crystal  space group  case  theory  remark  result
Ti₃W₅  Im-3m, #229  -  PBEsol+DMFT  -  largest paramagnetic-state d-shell local moment at long times 0.144 Bohr magnetons; largest instantaneous d-shell magnetic moment 1.596 Bohr magnetons; mass enhancement factor 1.062
V₄CrSi₃  I4/mcm, #140  -  DFT-r2SCAN  -  ρλ along the worst axis 30.7 ×10⁻¹⁶ Ω m²
Sc₄AsS₃  R-3m, #166  -  DFT-r2SCAN  -  crystallographic density Dx 3.96 g cm⁻³; signed distance to the hull of all other phases (positive above) 14 meV/atom; atomisation energy per atom 5.47 eV per atom; total DOS at the Fermi energy 0.45 per eV per atom
HfGaAl  Imma, #74  -  SG4  -  density of electronic states g(E) within roughly 0.2 eV on either side of the Fermi level 0.322 states/eV per atom
HfTiSi2C4  P3m1  -  r2SCAN-L  -  atomic volume 12.4 A^3/atom
FeCu₃Al₆  P3m1, #156  -  DFT-r2SCAN  -  average Bader volume of Fe 25.4 Å3; average Bader volume of Cu 21.5 Å3; average Bader volume of Al 8.9 Å3
CaIn2Sb  P4/mmm  -  r2SCAN+rVV10  -  average Bader volume of Ca 14.4 Å3; average Bader volume of In 27.6 Å3; average Bader volume of Sb 36.0 Å3
Ho₃CuSiS₇  P6₃, #173  -  DFT-r2SCAN  -  ratio of bulk modulus to shear modulus 1.96; vl 4.72 km/s; S-wave velocity VS 2.60 km/s; mean acoustic wave velocity 2.90 km/s; characteristic Debye temperature Θ 319 K; minimum lattice thermal conductivity κ_min 0.76 W/(m·K)
NaAcPo₂  R-3m, #166  -  DFT-HSE06  -  E_form -1.39 eV per atom
Cu₄Si₂SeSTe₄  Cm, #8  -  PET-OMAD-S (machine-learned potential)  -  E_form -0.10 eV per atom
TiSi₂O₆  C2/c, #15  -  DFT-r2SCAN  -  average Bader charge of Ti 2.40 e; average Bader charge of Si 3.35 e; average Bader charge of O -1.52 e
B7N5P2  I-4m2  -  DFT-r2SCAN  -  atomic volume 7.4 A^3/atom
Pt₂Ge  P4/nmm, #129  -  DFT-r2SCAN  -  bare plasma frequency ωpl 3.33 eV; root-mean-square Fermi velocity 6.48 ×10⁵ m/s; ρλ 31.2 ×10⁻¹⁶ Ω m²; minimum plasma energy ħω_p 2.66 eV; largest principal plasma frequency 3.62 eV; best-axis ρλ 26.1 ×10⁻¹⁶ Ω m²
Y2O3  Ia-3  Zr migration by the interstitial mechanism, bixbyite, charge +4  DFT-r2SCAN  r2SCAN's barrier changed by -0.51 eV from the smaller supercell to the larger, so it may not be converged in the cell's size; In r2SCAN a form with the displaced host atom further from the guest, or the host further rearranged, lies up to 0.5 eV below the lowest compact form  three-dimensional migration energy 1.77 eV
CaF₂ (calcium fluoride)  Fm-3m, #225  +1.5% strain along [110], no Poisson relaxation  DFT-r2SCAN  -  energy relative to the unstrained structure 1.331 meV/atom; σ (uniaxial, tension positive) 2.087 GPa
Sc₅Nb₂O₁₂  C2/m, #12  -  DFT-r2SCAN  without LO-TO splitting  ω_max(Γ) 786 cm^-1